Simulation summary

Task: estimate the r2SCAN+rVV10 result for Li2SrSiTe4 (I-42m, no. 121).
Answer: 11 component of the elastic stiffness tensor in Voigt notation 56.1 GPa, 12 component of the elastic stiffness tensor in Voigt notation 21.8 GPa, 13 component of the elastic stiffness tensor in Voigt notation 21.4 GPa, 33 component of the elastic stiffness tensor in Voigt notation 37.7 GPa, 44 component of the elastic stiffness tensor in Voigt notation 17.1 GPa and 66 component of the elastic stiffness tensor in Voigt notation 17.1 GPa

Q: What does r2SCAN+rVV10 give for C24H16Cl2Cu2N2O2 (P-1, no. 2)?
A: The 44 component of the elastic stiffness tensor in Voigt notation is 12.4 GPa, the 55 component of the elastic stiffness tensor in Voigt notation is 7.1 GPa, the 66 component of the elastic stiffness tensor in Voigt notation is 4.0 GPa, the 14 component of the elastic stiffness tensor in Voigt notation is 0.6 GPa, the 15 component of the elastic stiffness tensor in Voigt notation is 0.0 GPa and the 16 component of the elastic stiffness tensor in Voigt notation is 0.1 GPa.

Q: What does r2SCAN+rVV10 give for hexagonal BaBr2?
A: The 11 component of the elastic stiffness tensor in Voigt notation is 53.2 GPa, the 12 component of the elastic stiffness tensor in Voigt notation is 27.3 GPa, the 13 component of the elastic stiffness tensor in Voigt notation is 23.8 GPa, the 33 component of the elastic stiffness tensor in Voigt notation is 45.6 GPa and the 44 component of the elastic stiffness tensor in Voigt notation is 17.4 GPa.

Q: What does DFT (r2SCAN) give for Co2Ni8Pt (C2/m, no. 12)?
A: The 44 component of the elastic stiffness tensor in Voigt notation is 151 GPa, the 55 component of the elastic stiffness tensor in Voigt notation is 79.9 GPa, the 66 component of the elastic stiffness tensor in Voigt notation is 144 GPa, the 15 component of the elastic stiffness tensor in Voigt notation is -22.3 GPa, the 25 component of the elastic stiffness tensor in Voigt notation is -10.5 GPa and the 35 component of the elastic stiffness tensor in Voigt notation is 27.8 GPa.

Task: estimate the DFT (r2SCAN) result for CaZrPt2 (P4/mmm, no. 123).
Answer: 11 component of the elastic stiffness tensor in Voigt notation 167 GPa, 12 component of the elastic stiffness tensor in Voigt notation 89.4 GPa, 13 component of the elastic stiffness tensor in Voigt notation 64.0 GPa, 33 component of the elastic stiffness tensor in Voigt notation 151 GPa, 44 component of the elastic stiffness tensor in Voigt notation 33.2 GPa and 66 component of the elastic stiffness tensor in Voigt notation 49.0 GPa

Q: What does DFT (r2SCAN) give for YNi3Al2 (P6/mmm, no. 191)?
A: The 11 component of the elastic stiffness tensor in Voigt notation is 224 GPa, the 12 component of the elastic stiffness tensor in Voigt notation is 80.4 GPa, the 13 component of the elastic stiffness tensor in Voigt notation is 93.4 GPa, the 33 component of the elastic stiffness tensor in Voigt notation is 245 GPa and the 44 component of the elastic stiffness tensor in Voigt notation is 71.9 GPa.

Task: estimate the DFT (r2SCAN) result for Sc2PdIn8 (P4/mmm).
Answer: 11 component of the elastic stiffness tensor in Voigt notation 114 GPa, 12 component of the elastic stiffness tensor in Voigt notation 42.3 GPa, 13 component of the elastic stiffness tensor in Voigt notation 54.3 GPa, 33 component of the elastic stiffness tensor in Voigt notation 110 GPa, 44 component of the elastic stiffness tensor in Voigt notation 22.3 GPa and 66 component of the elastic stiffness tensor in Voigt notation 22.0 GPa

Task: estimate the DFT (r2SCAN) result for Ba3Ga2Al4 (C2/m, no. 12).
Answer: 44 component of the elastic stiffness tensor in Voigt notation 31.6 GPa, 55 component of the elastic stiffness tensor in Voigt notation 22.3 GPa, 66 component of the elastic stiffness tensor in Voigt notation 20.1 GPa, 15 component of the elastic stiffness tensor in Voigt notation 1.5 GPa, 25 component of the elastic stiffness tensor in Voigt notation -7.6 GPa and 35 component of the elastic stiffness tensor in Voigt notation 1.0 GPa

Task: estimate the DFT (r2SCAN) result for Y4ZnSe3 (Pm-3m, no. 221).
Answer: 11 component of the elastic stiffness tensor in Voigt notation 178 GPa, 12 component of the elastic stiffness tensor in Voigt notation 24.4 GPa and 44 component of the elastic stiffness tensor in Voigt notation 29.0 GPa

Q: What does r2SCAN+rVV10 give for Janus SnSeS (P3m1)?
A: The 11 component of the elastic stiffness tensor in Voigt notation is 122 GPa, the 12 component of the elastic stiffness tensor in Voigt notation is 33.4 GPa, the 13 component of the elastic stiffness tensor in Voigt notation is 12.1 GPa, the 33 component of the elastic stiffness tensor in Voigt notation is 28.3 GPa, the 44 component of the elastic stiffness tensor in Voigt notation is 9.2 GPa and the 14 component of the elastic stiffness tensor in Voigt notation is -0.9 GPa.

Q: What does r2SCAN+rVV10 give for TaNiTe5 (Cmcm)?
A: The 44 component of the elastic stiffness tensor in Voigt notation is 4.2 GPa, the 55 component of the elastic stiffness tensor in Voigt notation is 40.6 GPa and the 66 component of the elastic stiffness tensor in Voigt notation is 11.6 GPa.

Task: estimate the r2SCAN+U result for Ti5TaO12 (C2/m, no. 12).
Answer: 11 component of the elastic stiffness tensor in Voigt notation 425 GPa, 12 component of the elastic stiffness tensor in Voigt notation 91.2 GPa, 13 component of the elastic stiffness tensor in Voigt notation 191 GPa, 22 component of the elastic stiffness tensor in Voigt notation 476 GPa, 23 component of the elastic stiffness tensor in Voigt notation 106 GPa and 33 component of the elastic stiffness tensor in Voigt notation 425 GPa

Q: What does DFT (r2SCAN) give for AgF3 (P6122)?
A: The 11 component of the elastic stiffness tensor in Voigt notation is 45.2 GPa, the 12 component of the elastic stiffness tensor in Voigt notation is 26.5 GPa, the 13 component of the elastic stiffness tensor in Voigt notation is 33.3 GPa, the 33 component of the elastic stiffness tensor in Voigt notation is 72.1 GPa and the 44 component of the elastic stiffness tensor in Voigt notation is 23.1 GPa.

Q: What does DFT (r2SCAN) give for Y6GeSe2S3 (C2/m, no. 12)?
A: The 11 component of the elastic stiffness tensor in Voigt notation is 151 GPa, the 12 component of the elastic stiffness tensor in Voigt notation is 44.6 GPa, the 13 component of the elastic stiffness tensor in Voigt notation is 61.2 GPa, the 22 component of the elastic stiffness tensor in Voigt notation is 150 GPa, the 23 component of the elastic stiffness tensor in Voigt notation is 62.0 GPa and the 33 component of the elastic stiffness tensor in Voigt notation is 138 GPa.

Task: estimate the DFT (r2SCAN) result for ZnAuF6 (P21/c, no. 14).
Answer: 44 component of the elastic stiffness tensor in Voigt notation 9.3 GPa, 55 component of the elastic stiffness tensor in Voigt notation 10.5 GPa, 66 component of the elastic stiffness tensor in Voigt notation 52.7 GPa, 15 component of the elastic stiffness tensor in Voigt notation 0.8 GPa, 25 component of the elastic stiffness tensor in Voigt notation 1.6 GPa and 35 component of the elastic stiffness tensor in Voigt notation 3.8 GPa

Task: estimate the DFT (r2SCAN) result for Y5MgZn6 (Immm, no. 71).
Answer: 44 component of the elastic stiffness tensor in Voigt notation 44.5 GPa, 55 component of the elastic stiffness tensor in Voigt notation 26.7 GPa and 66 component of the elastic stiffness tensor in Voigt notation 51.2 GPa